trigonal Sb$_2$SrZn$_2$ in P-3m1, trigonal, free carriers (electrons) | HSE06 + spin-orbit coupling | S (600 K, doping 1e+18 cm⁻³) -123 μV/K | S (600 K, doping 1e+19 cm⁻³) -203 μV/K | S (600 K, doping 1e+20 cm⁻³) -86 μV/K
VFePd4 in Pmmm | r²SCAN + spin-orbit coupling | m$_{orb}$(V) for M ∥ b -0.013 μ_B | orbital moment μ$_L$ of V for spins parallel to the c axis 0.010 μ_B
monoclinic Ba$_5$S$_4$Te in C2/m, monoclinic, at 300 K | r²SCAN+rVV10 | median phonon mean free path for heat conduction 51 nm | thermal-conductivity-weighted median phonon group velocity 1.9 km s⁻¹ | median lifetime of heat-carrying phonons 23 ps
NiTl2F6 in P-3m1, on the lattice of PdTl2F6 | r²SCAN | mean NN distance 2.062 Å | mean bond length between the Ni site and its 6 nearest neighbours 1.801 Å
tetragonal C$_4$NbZr$_4$ in I4/m, tetragonal | r²SCAN | product of resistivity and electron mean free path along the least favourable axis 16.0 ×10⁻¹⁶ Ω m² | spin polarization of the current 4 %
monoclinic Cu$_2$F$_8$Sn in C2/m, monoclinic | r²SCAN | modulus of the Cu atomic spin moment with SO coupling 0.77 μ_B
tetragonal Ag$_2$PRbS$_4$ in I-42m, tetragonal | r²SCAN+rVV10 | main component V$_{zz}$ of the EFG tensor at P 0.48 ×10²¹ V/m² | P quadrupolar asymmetry parameter η$_Q$ 0.00 | main component V$_{zz}$ of the EFG tensor at S 18.2 ×10²¹ V/m² | S quadrupolar asymmetry parameter η$_Q$ 0.56 | unsigned quadrupole coupling constant (QCC) of S 30.5 MHz | highest zero-field quadrupole resonance frequency of the S nuclei 16.0 MHz
triclinic C$_{15}$H$_{13}$ClN$_2$O$_2$S in P-1, triclinic, sulfur vacancy defect, in equilibrium with the phases into which the crystal would decompose | r²SCAN+rVV10 with HSE06 band edges | formation energy E$_f$ of the defect with charge +1 for a Fermi level at the top of the valence band 2.12 eV | formation energy E$_f$ of the defect with charge 0 for a Fermi level at the top of the valence band 1.76 eV
monoclinic F$_6$MgMnNa$_2$ in P2$_1$/c, monoclinic | HSE06, on the structure from r²SCAN+U, of the electrons alone, at long wavelengths | refr. index 1.406 | birefringence 0.002
trigonal AsMnO$_6$Pa in P-31c, trigonal | r²SCAN+U | theoretical minimum direct band gap 2.91 eV | theoretical band gap including spin-orbit coupling 2.72 eV
monoclinic Al$_3$In$_5$N$_8$ in Cm, monoclinic | PBEsol | formation energy per atom -0.48 eV/atom
AlCrMoO6 in P42nm | r²SCAN+U | effective mass of conduction electrons within the a–b plane 1.6 m_e | m$_e$* along c 20 m_e
Sr3P3O10Cl in Pnma | r²SCAN | nearest-neighbour P–O distance 1.49 Å | nearest-neighbour Sr–O distance 2.55 Å | nearest-neighbour Sr–Cl distance 2.92 Å
rhombohedral Ba$_2$GaGePt$_6$ in R-3m, rhombohedral | r²SCAN+SOC | average DOS within approximately ±0.4 eV of the Fermi level 0.379 states/eV per atom
orthorhombic Co$_6$FeMn in Amm2, orthorhombic | r²SCAN (remark: metallic, and in good metals electrons carry most of the heat) | B/G 1.79 | longitudinal elastic wave velocity (v$_l$) 6.27 km s⁻¹ | transverse sound velocity 3.55 km s⁻¹ | Debye velocity 3.95 km s⁻¹ | Debye temperature θ$_D$ 523 K | glass limit of κ$_{lat}$ 1.5 W m⁻¹ K⁻¹
ScPo in P63/mmc | PBEsol | crystallographic density D$_x$ 7.83 g cm⁻³ | energy above the convex hull of competing phases -14 meV per atom | total density of states (TDOS) at E$_F$ 0.84 per eV per atom